Simulation summary

r²SCAN predicts that interstitial Cu in amorphous LaAlO3 (mean over sites, Fermi level at the valence band's top, against fcc Cu) (remark: the same calculation in HSE06 failed its lab check; a learned potential made the glass) has a formation energy (charge +3) of -1.65 eV, a formation energy (charge +2) of -1.71 eV, a formation energy (charge +1) of -0.82 eV, a formation energy (charge 0) of 2.66 eV and a formation energy (charge -1) of 5.59 eV.
r2SCAN+rVV10 predicts that Ba2MnGaTe5 (No. 36) has a mean Bader charge (Ba) of 1.39 e, a mean Bader charge (Mn) of 0.98 e, a mean Bader charge (Ga) of 0.68 e and a mean Bader charge (Te) of -0.89 e.
r2SCAN+rVV10 predicts that BaCuCrTe3 (Cmcm) has a magnetisation of 0.22 T and a spin polarisation at Fermi level of 57 %.
r²SCAN gives Ca2Mg(CO3)3 (P31c) a shear modulus of 31 GPa and a Young's modulus of 84 GPa.
GGA-PBEsol predicts that NiCu3 (No. 25) (at the lattice parameters of AuCu3) has a reflectance at 589 nm of 65.16 %, a refractive index at 589 nm of 2.068, an extinction coefficient at 589 nm of 3.785, a refractive index at 193 nm of 0.952 and an extinction coefficient at 193 nm of 1.530.
r²SCAN gives LaRuCo2(11-20) surface (No. 160) (8.3 Å thick) a density of states within about 0.2 eV of the Fermi level of 0.695 states/eV per atom, a spin polarisation near the Fermi level of -33.00 % and a largest spin moment on one atom of 2.067 μB.
r²SCAN predicts that Co19Ir5 (No. 164) has a density of 12.13 g/cm³, a cohesive energy of 5.21 eV/atom and a states at Fermi level of 0.74 per eV per atom.
r²SCAN gives Sr2YbNbO6 (P21/c) (at 600 K) a lattice thermal conductivity of 1.8 W/(m K), an isotopically pure lattice thermal conductivity of 1.8 W/(m K), a lattice thermal conductivity in 100 nm grains of 1.6 W/(m K), a lattice thermal diffusivity of 0.63 mm²/s, an isochoric heat capacity of 2.84 MJ/(m³ K) and a heat capacity weighted anharmonic linewidth percent of frequency of 7.4.
r2SCAN+rVV10 predicts that Hg3PaSe2Br6 (No. 12) has a mean electron effective mass of 27.00 electron masses.
r²SCAN predicts that Sn-119 Moessbauer spectrometry of MgRu2Sn (No. 225) has an isomer shift against CaSnO3 or SnO2 (Sn) of 1.20 mm/s and a quadrupole splitting (Sn) of 0.00 mm/s.
MS-PBEl predicts that In2BiSb (No. 11) ((100) plane strained biaxially by +1.5%, remaining dimensions unchanged) (remark: doubtful) has a density of states within about 0.2 eV of the Fermi level of 0.333 states/eV per atom.
r²SCAN gives Cs2BeO2 (P21/c) an energy above hull of 0.0 meV/atom, a cohesive energy of 4.13 eV/atom and a density of 4.59 g/cm³.
r²SCAN gives NiPt4Al (Cmmm) an interband ε2 (0.5 eV) of 72, an interband ε2 (0.75 eV) of 57, an interband ε2 (1 eV) of 52, an interband ε2 (1.25 eV) of 39, an interband ε2 (1.5 eV) of 33 and an interband ε2 (2 eV) of 26.
r2SCAN+rVV10 predicts that C12H9BrN2 (P-1) has a nearest neighbours (H–N) of 1.06 Å, a nearest neighbours (C–H) of 1.08 Å, a nearest neighbours (C–N) of 1.33 Å and a nearest neighbours (H–Br) of 2.12 Å.
PET-MAD-S 1.6 (machine-learned potential) gives BaYZn (No. 123) a formation energy of -0.09 eV per atom.
r2SCAN+SOC gives HgGeTe (No. 156) (remark: The undoped crystal's own electrons and holes change the coefficient by 10 μV/K or more up to 10²¹ per cm³ at 300 K, up to 10²¹ at 600 K and up to 10²¹ at 900 K, and the second set's often at heavier doping and lower temperature too. Those values, of which some even have their sign reversed, hang on the overlap, and on giving electrons and holes the same relaxation time. r2SCAN can close a real gap. HSE06 gives these bands no gap) a undoped conductivity over relaxation time (a, 300 K) of 260 ×10¹⁸ per Ω m s, a undoped conductivity over relaxation time (a, 600 K) of 260 ×10¹⁸ per Ω m s, a undoped conductivity over relaxation time (a, 900 K) of 270 ×10¹⁸ per Ω m s, a undoped conductivity over relaxation time (c, 300 K) of 350 ×10¹⁸ per Ω m s, a undoped conductivity over relaxation time (c, 600 K) of 350 ×10¹⁸ per Ω m s and a undoped conductivity over relaxation time (c, 900 K) of 350 ×10¹⁸ per Ω m s.